crystal & symmetry & case & method & result \\
\hline
Mn2Fe3Al4 & P-3m1 & at 8 GPa & PBEsol+DMFT & Sommerfeld constant 78.471 mJ/(mol K²) \\
V$_{2}$MoTe$_{6}$ & C2/m & - & PBEsol+DMFT & Sommerfeld constant 6.741 mJ/(mol K²) \\
ordered Ba$_{0.5}$Sr$_{0.5}$CuP & P$\bar{3}$m1 & - & r²SCAN & hull distance 2 meV per atom; cohesion energy 3.99 eV per atom; DOS at the Fermi level 0.12 per eV per atom; bare Sommerfeld coefficient 0.84 mJ/(mol K²); theoretical density 5.21 g/cm³ \\
SrMn$_{7}$O$_{12}$ & Im$\bar{3}$ & - & r²SCAN+U & S$_{vib}$(50 K) 16 J/(mol K); S$_{vib}$(100 K) 74 J/(mol K); S$_{vib}$(200 K) 228 J/(mol K); S$_{vib}$(298 K) 370 J/(mol K); S$_{vib}$(600 K) 676 J/(mol K); S$_{vib}$(1000 K) 920 J/(mol K) \\
Sc$_{2}$RuAu & P4/mmm & - & r²SCAN & hull distance 0.0 meV per atom; cohesion energy 5.24 eV per atom; DOS at the Fermi level 0.51 per eV per atom; bare Sommerfeld coefficient 4.80 mJ/(mol K²); theoretical density 9.06 g/cm³; E$_{form}$ (SOC) -0.811 eV per atom \\
Ni$_{2}$CuIn & I4/mmm & - & r²SCAN & hull distance 46 meV per atom; cohesion energy 3.97 eV per atom; DOS at the Fermi level 0.33 per eV per atom; bare Sommerfeld coefficient 3.08 mJ/(mol K²); theoretical density 9.51 g/cm³ \\
RbLaSi$_{2}$Te$_{2}$O$_{12}$ & P312 & - & a learned potential, harmonic, at constant volume, on a structure that the potential relaxed and DFT didn't & harmonic heat capacity at 298 K by a learned potential 304 J/(mol K) \\
CrSeS & P2$_{1}$/m & - & r²SCAN+rVV10 & hull distance 103 meV per atom; cohesion energy 3.89 eV per atom; DOS at the Fermi level 0.50 per eV per atom; bare Sommerfeld coefficient 3.57 mJ/(mol K²); theoretical density 4.80 g/cm³ \\
La$_{2}$MnIr$_{3}$Sb$_{4}$ & P$\bar{4}$m2 & - & r²SCAN & hull distance 97 meV per atom; cohesion energy 5.02 eV per atom; DOS at the Fermi level 0.42 per eV per atom; bare Sommerfeld coefficient 9.9 mJ/(mol K²); theoretical density 10.4 g/cm³; E$_{form}$ (SOC) -0.742 eV per atom \\
ScHfN & P3m1 & - & r²SCAN & hull distance 109 meV per atom; cohesion energy 6.42 eV per atom; DOS at the Fermi level 0.46 per eV per atom; bare Sommerfeld coefficient 3.27 mJ/(mol K²); theoretical density 8.36 g/cm³; E$_{form}$ (SOC) -1.359 eV per atom \\
MnCoPtGa & F$\bar{4}$3m & - & r²SCAN & hull distance 0.0 meV per atom; cohesion energy 4.65 eV per atom; DOS at the Fermi level 0.25 per eV per atom; bare Sommerfeld coefficient 2.40 mJ/(mol K²); theoretical density 11.76 g/cm³; E$_{form}$ (SOC) -0.518 eV per atom \\
Cu$_{2}$NiGeTe$_{4}$ & I$\bar{4}$2m & - & r²SCAN+rVV10 & hull distance 75 meV per atom; cohesion energy 3.49 eV per atom; DOS at the Fermi level 0.57 per eV per atom; bare Sommerfeld coefficient 10.64 mJ/(mol K²); theoretical density 6.29 g/cm³; E$_{form}$ (SOC) -0.082 eV per atom \\